WZrN (P31m, No. 157), cell parameters taken from TiWN by HSE06 -> computed E_gap 0.00 eV
AgGdBaS3 (Cmcm, No. 63), for T = 600 K by r2SCAN+rVV10 -> median heat-carrier MFP 8.7 nm, median speed of heat-carrying phonons 1.9 km/s, median τph (heat carriers) 4.9 ps
ThPr2S5 (Pnma, No. 62) by r2SCAN -> electron effective mass mn* (density of states) 0.68 m₀, effective density of states at the conduction band edge at room temperature 1.4e+19 cm^-3, energy difference between the first and second conduction bands 0.41 eV, mh* 0.98 m₀, density of states effective mass of holes 1.3 m₀, effective density of states in the valence band at room temperature 3.6e+19 cm^-3
GaNaK2As2 (Ibam, No. 72) by r2SCAN + SOC -> 900 K thermoelectric power (TEP) without doping -643 μV K⁻¹
TiNiAgS3 (P21/m, No. 11) by r2SCAN -> Ni magnetic moment 0.63 μ_B, Ti magnetic moment -0.07 μ_B
kieserite-type MgSeO4·H2O (C2/c, No. 15) by r2SCAN -> mean Bader charge on magnesium atoms 1.78 e, mean Bader charge on hydrogen atoms 0.65 e, mean Bader charge on selenium atoms 3.04 e, mean Bader charge on oxygen atoms -1.22 e
AcCu3Cs2F12 (R-3m, No. 166) by r2SCAN -> Vzz at the Cs nucleus -1.69 ×10²¹ V/m², asymmetry parameter η of the Cs EFG tensor 0.00, size of the Cs NMR quadrupolar coupling CQ 0.140 MHz, maximum cesium nuclear quadrupole resonance (NQR) frequency 0.030 MHz, Vzz at the Cu nucleus 14.2 ×10²¹ V/m², asymmetry parameter η of the Cu EFG tensor 0.08
Cu2Bi2LaO4Se2 (I4/mmm, No. 139) by r2SCAN+rVV10 -> unscreened Drude plasma energy 1.82 eV, minimum Drude plasma frequency over polarization directions 0.23 eV, lowest bulk plasmon energy 1.06 eV, width of the transparent region above the plasmon frequency 0.79 eV, solar energy absorption of an opaque layer 72 %, VLT (10 nm film) 66 %
InCu2Tm2 (P4/mbm, No. 127) by r2SCAN -> phonon free energy at 50 K 20 meV atom⁻¹, phonon free energy at 100 K 13 meV atom⁻¹, phonon free energy at 200 K -14 meV atom⁻¹, phonon free energy at 298 K -52 meV atom⁻¹, phonon free energy at 600 K -216 meV atom⁻¹, phonon free energy at 1000 K -492 meV atom⁻¹
magnesium metavanadate (MgV2O6) (P21, No. 4) by r2SCAN -> Vzz at the Mg nucleus -1.50 ×10²¹ V/m², asymmetry parameter η of the Mg EFG tensor 0.98, size of the Mg NMR quadrupolar coupling CQ 7.20 MHz, maximum magnesium nuclear quadrupole resonance (NQR) frequency 1.91 MHz
Sn3RuCoZr3 (P-62c, No. 190) by PBEsol -> cell volume per atom 19.1 Å³/atom
Zn2MgS3(100) surface (Imm2, No. 44), terminated by Zn2MgS3 over Zn2MgS3, from the bulk band edges by r2SCAN -> conduction band minimum below the vacuum level 3.34 eV
Mg3Te2S (Cc, No. 9), +1.5% (001) biaxial strain by r2SCAN -> maximum distance from Mg to its first-shell neighbors 2.832 Å, strain along the (001) plane normal -1.136 %
cadmium sulfate (CdSO4) (Cmcm, No. 63) by r2SCAN -> maximum polar-mode LO frequency ωLO 1248 cm⁻¹
Nb4AlC3(0001) [P63/mmc] on Ru(0001) [P63/mmc] by r2SCAN+rVV10 -> separation work 5.47 J/m², shortest nearest-neighbor distance across the interface 2.55 Å, V_CPD -0.538 eV
AlMoTi2N2 (Imm2, No. 44), P = 4 GPa by r2SCAN -> electronic density of states near the Fermi level (within about 0.2 eV) 0.632 states/eV per atom
Ta8Cs8Si8TeS39 (P1, No. 1) by HSEsol -> computed Eg (with SOC) 1.59 eV, theoretical density 4.12 g/cm³, energy relative to the most stable decomposition products 21 meV atom⁻¹
ErNaCl4(110) surface (P2/c, No. 13) by r2SCAN -> surface energy 0.21 J/m²
SnAg4Sc (P6/mmm, No. 191) by r2SCAN -> plasma frequency ωp 4.45 eV, √⟨v_F²⟩ 6.73 ×10⁵ m/s, bulk resistivity × electron mean free path 18.5 ×10⁻¹⁶ Ω m², ωp,min 3.84 eV, maximum plasma frequency 4.73 eV, ρλ product along the best axis 16.7 ×10⁻¹⁶ Ω m²
Ag2FeSiS4 (Pc) by r2SCAN (remark: without LO-TO splitting) -> maximum zone-center phonon frequency (no LO-TO splitting) 509 cm⁻¹
Cr3As2O8 (P-1, No. 2) by PBEsol (remark: not the ground state) -> lowest zone-center optical phonon frequency (negative if imaginary) 98.01 cm⁻¹
Sc2GeTe4 (C2/m, No. 12), Ge vacancy (V_Ge) by r2SCAN+rVV10 with HSE06 band edges -> charge-state transition level (0/-1) referenced to the VBM 0.00 eV, charge-state transition level (0/-1) under the CBM 0.80 eV, charge-state transition level (-1/-2) referenced to the VBM 0.02 eV, charge-state transition level (-1/-2) under the CBM 0.78 eV
Ti5MoCo4 (P4/mmm), -0.75% biaxial strain in the (110) plane by r2SCAN+rVV10 -> computed E_gap 0.00 eV
MnCuYGe2 (I-4m2, No. 119), uniaxially strained by -1.5% along [110] by r2SCAN -> electronic density of states near the Fermi level (within about 0.2 eV) 0.391 states/eV per atom, spin polarisation near the Fermi level -37.37 %, largest local magnetic moment (spin contribution) 3.640 μ_B, strain energy per atom 1.719 meV atom⁻¹, longitudinal stress in uniaxial tension (+) or compression (−) -2.115 GPa
CuPt5Co4 (P4/mmm, No. 123), +3% (001) biaxial strain by LDA -> strain energy per atom 22.66 meV atom⁻¹, average in-plane normal stress (+ tensile, − compressive) 8.746 GPa
PtCuO2 (Pmna, No. 53), temperature: 300 by r2SCAN+U (remark: without scattering by spins) -> largest principal value of the r2SCAN+U BTE lattice thermal conductivity tensor at room temperature 57.11 W/m-K, κl,avg (300 K, isotopically pure, BTE, r²SCAN+U) 52.52 W/m-K, κph,a (300 K, r2SCAN+U BTE) 57.11 W/m-K, lattice thermal conductivity along the b axis at room temperature (BTE, r2SCAN+U) 41.90 W/m-K, κL along c at room temperature (r2SCAN+U, phonon BTE) 55.05 W/m-K
Y4CuAuZn2 (Pmm2) by PBEsol -> electronic density of states near the Fermi level (within about 0.2 eV) 0.759 states/eV per atom
Al5CuPtNi (P4mm, No. 99) by PET-OMat-S (machine-learned potential) -> bulk modulus K 117 GPa
aluminum fluoride (AlF3) (Im-3, No. 204) by r2SCAN -> mean on-site interatomic force constant (IFC) for Al 395 N/m, mean on-site interatomic force constant (IFC) for F 184 N/m
Zn2Cd2TeS3 (Cm, No. 8) by PBEsol -> lowest zone-center optical phonon frequency (negative if imaginary) 34.22 cm⁻¹
SnSrGeO5 (C2/c, No. 15), Bi-for-Ge substitution (Bi_Ge), 1 out of 4 by PBEsol -> total spin magnetic moment of the cell 0.926 μ_B, largest local magnetic moment (spin contribution) 0.189 μ_B
Y2GeAs (Cmcm) by PBEsol -> cell volume per atom 23.1 Å³/atom